LiHf2Co2CuSn2 [R3m], temperature: 300, bands: hse06, carriers: holes, doping: 19; phonons at Γ and the response to a field (r2SCAN); AMSET input static dielectric constant ε0 42.8; effective polar optical phonon energy 26 meV
Sr11Ga4Sn3 [Fm-3m], dilute Cu impurity; r2SCAN meta-GGA (remark: it replaces Sr; with a chemical potential of 0.0 eV for the replaced atom); E_sol relative to the pure solute element 0.05 eV
SrCa2Zn [P4mm]; r2SCAN meta-GGA; unscreened Drude plasma frequency ħω_p 3.83 eV; lowest principal unscreened plasma frequency 3.73 eV; lowest bulk plasmon energy 9.22 eV; plasmonic quality factor −ε1/ε2 at 633 nm 1.9; solar absorptance at zero transmittance 29 %; visible light transmittance of a 10 nm film 63 %
K2CoSnO4 [I-4]; r2SCAN+U; Curie temperature 6.3 K; mean-field ordering temperature 8.0 K; Curie-Weiss temperature θCW 8.0 K; bandwidth of spin-wave excitations 2.6 meV; spin stiffness D 7.2 meV Å²; magnetic exchange stiffness (Aex) 0.07 pJ/m
Mg2Ga2Sn [P4/mbm]; r2SCAN meta-GGA; Sn 5p PDOS per atom integrated over occupied states 2.7; occupied Sn 5p band center relative to the Fermi level -3.22 eV
WFeSi [F-43m], 600 K; r2SCAN meta-GGA; ω at 50% κph accumulation 88 1/cm; ω at 90% κph accumulation 191 1/cm
GePb8C [R3m]; r2SCAN meta-GGA; mean atomic volume 35.0 Å³/atom
InGa4P2As3 [Imm2], constrained to the InGa4P2Sb3 lattice; HSE06 hybrid DFT; calculated minimum direct band gap 0.349 eV
Gd2Tl [P6_3/mmc], (10-10) slab, half a plane of Gd termination above GdTl; r2SCAN meta-GGA; surface energy per unit area 1.02 J/m²
MgAl2Se4 [I-42m]; r2SCAN+rVV10; rms vibrational amplitude of magnesium along a single axis at T = 0 K 0.060 Å; rms vibrational amplitude of aluminum along a single axis at T = 0 K 0.053 Å; rms vibrational amplitude of selenium along a single axis at T = 0 K 0.045 Å
ZrV2S4 [Cm]; DFT-LDA; net magnetic moment μ 0.03 μ_B/atom
Li4ScUO6 [C2]; r2SCAN+U shifted to the HSE06 gap; optical absorption edge at 1 μm⁻¹ (direct transitions only) 3.96 eV; calculated energy difference ΔE (absorption onset minus band gap) 0.08 eV; optical absorption edge at 10 μm⁻¹ (direct transitions only) 5.72 eV; optical absorption coefficient for vertical transitions at a wavelength of 589 nm 0.00 per μm; photovoltaic efficiency limit of a 0.5 μm film from direct optical transitions 0.0 %
AcTeBr [Pnma]; r2SCAN+rVV10; formation energy -2.17 eV atom⁻¹
a-Si0.152C0.674N0.174:H (8 at.% H, density 2.370 g/cm³); r2SCAN+rVV10 (remark: a learned potential made the glass; this method failed its lab check; its conductivities tend to be low); Allen-Feldman thermal conductivity at 100 K 0.406 W/m-K; Allen-Feldman thermal conductivity at 150 K 0.672 W/m-K; Allen-Feldman thermal conductivity at 200 K 0.900 W/m-K; Allen-Feldman thermal conductivity at 250 K 1.08 W/m-K; Allen-Feldman thermal conductivity at 400 K 1.44 W/m-K; Allen-Feldman thermal conductivity at 500 K 1.57 W/m-K
Y3RuZn [Fmmm]; r2SCAN meta-GGA; orbital-resolved DOS at EF for Y 4d (eV⁻¹ per Y atom) 0.85; orbital-resolved DOS at EF for Ru 4d (eV⁻¹ per Ru atom) 0.42; orbital-resolved DOS at EF for Zn 3d (eV⁻¹ per Zn atom) 0.012
Sc2Pd4GaGe [P4/mmm]; r2SCAN meta-GGA; net magnetic moment μ 0.00 μ_B/atom
HNiOCl [Cm], collinear up-up-down state; r2SCAN meta-GGA; calculated bandgap energy 2.28 eV
Cd2HgSeTe2 [Cm]; PET-MAD-S 1.6 (machine-learned potential); mean atomic volume 33.2 Å³/atom
SrPdCr2O8 [P-3]; r2SCAN meta-GGA; 15 component of the elastic stiffness tensor in Voigt notation -3.2 GPa
Ti2CoAl8 [P4/mmm]; r2SCAN meta-GGA; calculated density 3.67 g/cm3; energy relative to competing phases 20 meV per atom; cohesive energy per atom 4.31 eV atom⁻¹; D(EF) 0.37 per eV per atom
RhTaO4 [I4_1md]; r2SCAN meta-GGA (remark: signs depend on the cell's orientation); optical-phonon contribution to the Pockels tensor element r13 0.05 pm/V; optical-phonon contribution to the Pockels tensor element r51 -4.27 pm/V; optical-phonon contribution to the Pockels tensor element r33 -3.24 pm/V
HgCdTe2 [Cm], p-type conduction; r2SCAN with spin–orbit coupling (remark: The undoped crystal's own electrons and holes change the coefficient by 10 μV/K or more up to 10¹⁸ per cm³ at 300 K, up to 10¹⁹ at 600 K and up to 10²⁰ at 900 K, and the second set's often at heavier doping and lower temperature too. Those values, of which some even have their sign reversed, hang on the gap, and on giving electrons and holes the same relaxation time. r2SCAN usually makes a gap too narrow. HSE06 gives these bands a gap of 0.45 eV); peak τ-scaled power factor σS²/τ at room temperature 4.2 ×10¹⁰ W/(m K² s); peak τ-scaled power factor σS²/τ at 600 K 12 ×10¹⁰ W/(m K² s); peak τ-scaled power factor σS²/τ at 900 K 22 ×10¹⁰ W/(m K² s)
Hf2Ti4Au3C3 [C2/c]; r2SCAN meta-GGA; Bader partial charge averaged over Hf sites 1.83 e; Bader partial charge averaged over Ti sites 1.58 e; Bader partial charge averaged over Au sites -1.23 e; Bader partial charge averaged over C sites -2.11 e
monazite-type strontium chromate(VI), 300 K; r2SCAN meta-GGA; a-axis lattice thermal conductivity of a single 100 nm grain 1.4 W/m-K; lattice thermal conductivity along the b axis within a single 100 nm grain 1.3 W/m-K; phonon thermal conductivity in the c direction inside one 100 nm grain 1.4 W/m-K
Li3AgI4 [Amm2]; HSE06 hybrid DFT; calculated bandgap energy 3.96 eV
Ca2AlVO5 [Cm]; r2SCAN+U; phonon cut-off frequency ν_max 896 1/cm; highest zone-center longitudinal optical phonon frequency 889 1/cm; average phonon frequency ⟨ω⟩ 373 1/cm; Debye temperature from the mean lattice vibrational frequency 716 K; largest gap in the vibrational density of states (VDOS) 0 1/cm; vibrational zero-point energy 69.4 meV per atom
Rb2NaAl3F12 [R-3m]; r2SCAN shifted to the HSE06 gap; optical absorption edge at 1 μm⁻¹ (direct transitions only) 9.42 eV; calculated energy difference ΔE (absorption onset minus band gap) 0.29 eV; optical absorption edge at 10 μm⁻¹ (direct transitions only) 10.47 eV; optical absorption coefficient for vertical transitions at a wavelength of 589 nm 0.00 per μm; photovoltaic efficiency limit of a 0.5 μm film from direct optical transitions 0.0 %
YAgSi [P6_3mc]; r2SCAN meta-GGA; D(E) averaged from about 0.2 eV below to about 0.2 eV above EF 0.148 states/eV per atom; polarization-averaged intraband plasma energy 1.626 eV; basal-plane Drude plasma energy ħω_p 1.844 eV; unscreened plasma frequency along c 1.064 eV; product of resistivity and electron mean free path, averaged over directions 89.88 10⁻¹⁶ Ω m²; ρ0λ within the basal plane 71.95 10⁻¹⁶ Ω m²
RbLiMg2Cl6 [C2/c]; r2SCAN+rVV10; ΔE(VB1–VB2) 0.00 eV
Ta6WAl [Pm-3]; r2SCAN meta-GGA; 450 nm reflectance 55 %; 550 nm reflectance 58 %; 633 nm reflectance 63 %; 650 nm reflectance 64 %
Co2Cu2NiAl5 [P-1]; MACE-MPA-0 (machine-learned potential) (remark: without LO-TO splitting); top zone-centre optical mode 348 1/cm
KCrSn2Cl8 [P-1]; r2SCAN+U+rVV10; electron DOS effective mass 4.8 m0; effective conduction band density of states (300 K) 2.6e+20 per cm³; energy offset of the next same-spin conduction band 0.09 eV; energy distance to the bottom of the conduction band of opposite spin 1.09 eV; mh 3.3 m0; hole density-of-states effective mass 5.0 m0